DFT results

r2SCAN predicts that isokite (CaMgPO4F) has an unsigned quadrupole coupling constant (QCC) of Mg of 9.59 MHz, a highest nuclear quadrupole resonance frequency of magnesium of 2.82 MHz, a phosphorus electric field gradient (V_zz) of -0.50 ×10²¹ V/m², a P-site field-gradient asymmetry parameter of 0.46, a fluorine electric field gradient (V_zz) of -3.54 ×10²¹ V/m² and a F-site field-gradient asymmetry parameter of 0.59.
r2SCAN+rVV10 gives RuHBr4 in C2/c an unsigned quadrupole coupling constant (QCC) of H of 0.031 MHz and a highest nuclear quadrupole resonance frequency of hydrogen of 0.023 MHz.
r2SCAN+rVV10 predicts that C2H8ONI in P-1 has an unsigned quadrupole coupling constant (QCC) of N of 0.962 MHz, a highest nuclear quadrupole resonance frequency of nitrogen of 0.857 MHz, an iodine electric field gradient (V_zz) of 5.70 ×10²¹ V/m², an I-site field-gradient asymmetry parameter of 0.65, an unsigned quadrupole coupling constant (QCC) of I of 94.8 MHz and a highest nuclear quadrupole resonance frequency of iodine of 26.6 MHz.
r2SCAN+rVV10 predicts that Bi2Rb3SbTe6 in C2/m has an unsigned quadrupole coupling constant (QCC) of Sb of 9.73 MHz and a highest nuclear quadrupole resonance frequency of antimony of 2.92 MHz.
r2SCAN gives Cu2CaSi8O20 in P-421c an unsigned quadrupole coupling constant (QCC) of Cu of 77.9 MHz and a highest nuclear quadrupole resonance frequency of copper of 39.1 MHz.
r2SCAN+rVV10 gives SrBa3Sb3 in P213 an unsigned quadrupole coupling constant (QCC) of Sb of 55.5 MHz and a highest nuclear quadrupole resonance frequency of antimony of 16.4 MHz.
r2SCAN+rVV10 predicts that RuRbH2Cl8 in P-1 has an unsigned quadrupole coupling constant (QCC) of Ru of 40.1 MHz, a highest nuclear quadrupole resonance frequency of ruthenium of 11.5 MHz, a hydrogen electric field gradient (V_zz) of 2.06 ×10²¹ V/m², a H-site field-gradient asymmetry parameter of 0.02, an unsigned quadrupole coupling constant (QCC) of H of 0.142 MHz and a highest nuclear quadrupole resonance frequency of hydrogen of 0.107 MHz.
r2SCAN predicts that TiNb5Sb2 in P-4m2 has an unsigned quadrupole coupling constant (QCC) of Sb of 14.7 MHz and a highest nuclear quadrupole resonance frequency of antimony of 4.38 MHz.